Calculated properties

Zn2BeO3 (Imm2)
functional: r²SCAN
shear elastic modulus: 65.5 GPa
modulus of elasticity: 174 GPa
Poisson coefficient: 0.33
density ρ: 5.25 g/cm3
bulk modulus B: 166 GPa
elastic anisotropy index Aᵁ: 1.2

Ba2AgGa7 (P-4m2)
functional: r²SCAN
shear elastic modulus: 30.8 GPa
modulus of elasticity: 77.6 GPa
Poisson coefficient: 0.26
density ρ: 6.40 g/cm3
bulk modulus B: 53.8 GPa
elastic anisotropy index Aᵁ: 0.23

CoGa2S4 (I-4)
functional: r²SCAN
shear elastic modulus: 31.1 GPa
modulus of elasticity: 77.5 GPa
Poisson coefficient: 0.25
density ρ: 3.75 g/cm3
bulk modulus B: 50.7 GPa
elastic anisotropy index Aᵁ: 0.96

Sc2RuAl3 (P63/mmc)
functional: r2SCAN+rVV10
shear elastic modulus: 77 GPa
modulus of elasticity: 190 GPa

LaPt2CuGa (I-4m2)
functional: r²SCAN
shear elastic modulus: 19.1 GPa
modulus of elasticity: 54.5 GPa
Poisson coefficient: 0.43
density ρ: 11.5 g/cm3
bulk modulus B: 124 GPa
elastic anisotropy index Aᵁ: 1.0

ScIr3B2 (P6/mmm)
functional: r²SCAN
shear elastic modulus: 150 GPa
modulus of elasticity: 380 GPa
Poisson coefficient: 0.27
density ρ: 13.9 g/cm3
bulk modulus B: 273 GPa
elastic anisotropy index Aᵁ: 0.01

Sc5O2 (C2/c)
functional: r²SCAN
shear elastic modulus: 64.5 GPa
modulus of elasticity: 160 GPa
Poisson coefficient: 0.24
density ρ: 3.64 g/cm3
bulk modulus B: 102 GPa
elastic anisotropy index Aᵁ: 0.09

CdInBr3 (Pnma)
functional: r2SCAN+rVV10
shear elastic modulus: 10.4 GPa
modulus of elasticity: 27.0 GPa
Poisson coefficient: 0.29
density ρ: 5.27 g/cm3
bulk modulus B: 21.0 GPa
elastic anisotropy index Aᵁ: 0.64

Gd4Te7 (P-4m2)
functional: r²SCAN
shear elastic modulus: 29 GPa
modulus of elasticity: 74 GPa

Ba2SbS3 (Immm)
functional: r2SCAN+rVV10
shear elastic modulus: 24.7 GPa
modulus of elasticity: 62.8 GPa
Poisson coefficient: 0.27
density ρ: 4.67 g/cm3
bulk modulus B: 43.5 GPa
elastic anisotropy index Aᵁ: 1.5

O'3-NaNiO2 (C2/m)
functional: PBEsol
shear elastic modulus: 69 GPa
modulus of elasticity: 175 GPa

Mn6Ge2P (P-62m)
functional: r²SCAN
shear elastic modulus: 82.6 GPa
modulus of elasticity: 209 GPa
Poisson coefficient: 0.26
density ρ: 7.00 g/cm3
bulk modulus B: 145 GPa
elastic anisotropy index Aᵁ: 0.34

Mg4Ag2ZnGa2 (P-1)
functional: r²SCAN
shear elastic modulus: 27.0 GPa
modulus of elasticity: 70.6 GPa
Poisson coefficient: 0.30
density ρ: 5.17 g/cm3
bulk modulus B: 58.8 GPa
elastic anisotropy index Aᵁ: 0.69

ScAlSn (Cmcm)
functional: r²SCAN
shear elastic modulus: 34.3 GPa
modulus of elasticity: 89.5 GPa
Poisson coefficient: 0.30
density ρ: 4.98 g/cm3
bulk modulus B: 74.6 GPa
elastic anisotropy index Aᵁ: 1.9

AgSn2Sb3 (Cc)
functional: r2SCAN+rVV10
shear elastic modulus: 18 GPa
modulus of elasticity: 47 GPa

MgIn2Se2I2 (R-3m)
functional: r2SCAN+rVV10
shear elastic modulus: 13 GPa
modulus of elasticity: 33 GPa

Mg2WB6 (P6/mmm)
functional: r²SCAN
shear elastic modulus: 197 GPa
modulus of elasticity: 453 GPa
Poisson coefficient: 0.15
density ρ: 6.13 g/cm3
bulk modulus B: 213 GPa
elastic anisotropy index Aᵁ: 0.15

β-K2SO4-type Cs2ZnCl4
functional: r2SCAN+rVV10
shear elastic modulus: 8.0 GPa
modulus of elasticity: 20.6 GPa
Poisson coefficient: 0.29
density ρ: 3.50 g/cm3
bulk modulus B: 16.4 GPa
elastic anisotropy index Aᵁ: 0.17
observed: density 3.329 g/cm³ (pycnometry)

Nb7Mn6 (R-3m)
functional: r²SCAN
shear elastic modulus: 72.6 GPa
modulus of elasticity: 184 GPa
Poisson coefficient: 0.27
density ρ: 7.98 g/cm3
bulk modulus B: 134 GPa
elastic anisotropy index Aᵁ: 0.18

YBO3 (Pnma)
functional: r²SCAN
shear elastic modulus: 30 GPa
modulus of elasticity: 78 GPa

BeSiSb2 (I-42d)
functional: r2SCAN+rVV10
shear elastic modulus: 45 GPa
modulus of elasticity: 109 GPa

CaAl2As2 (R-3m)
functional: r²SCAN
shear elastic modulus: 44 GPa
modulus of elasticity: 108 GPa

Y2TiWO8 (C2)
functional: r²SCAN
shear elastic modulus: 70 GPa
modulus of elasticity: 183 GPa

V5W4Zn (P4/mmm)
functional: r²SCAN
shear elastic modulus: 66.1 GPa
modulus of elasticity: 180 GPa
Poisson coefficient: 0.36
density ρ: 12.2 g/cm3
bulk modulus B: 208 GPa

SmTa3O9 (Pmc21)
functional: r²SCAN
shear elastic modulus: 79 GPa
modulus of elasticity: 198 GPa

TiVTc2 (Fm-3m)
functional: r²SCAN
shear elastic modulus: 100 GPa
modulus of elasticity: 264 GPa

Ba2La2Se5 (Cmcm)
functional: r2SCAN+rVV10
shear elastic modulus: 18 GPa
modulus of elasticity: 48 GPa

CrSbF10 (P21/c)
functional: r2SCAN+U+rVV10
shear elastic modulus: 12 GPa
modulus of elasticity: 30 GPa

Ti2CuAl5 (Pmmm)
functional: PBEsol
shear elastic modulus: 88 GPa
modulus of elasticity: 213 GPa

TaS3 (P21/m)
functional: r2SCAN+rVV10
shear elastic modulus: 33.0 GPa
modulus of elasticity: 82.3 GPa
Poisson coefficient: 0.25
density ρ: 6.14 g/cm3
bulk modulus B: 41.9 GPa
elastic anisotropy index Aᵁ: 5.0
observed: TaS3 (orthorhombic, C2221): Young's modulus 350 GPa (298 K, along chain axis, vibrating reed); TaS3 (phase not stated): density 5.959 g/cm³ (x-ray)

Y2Pt12Si7 (P-3)
functional: r²SCAN
shear elastic modulus: 60.9 GPa
modulus of elasticity: 166 GPa
Poisson coefficient: 0.36
density ρ: 13.6 g/cm3
bulk modulus B: 197 GPa
elastic anisotropy index Aᵁ: 0.17

MnFe2IrB2 (I41md)
functional: r²SCAN
shear elastic modulus: 127 GPa
modulus of elasticity: 321 GPa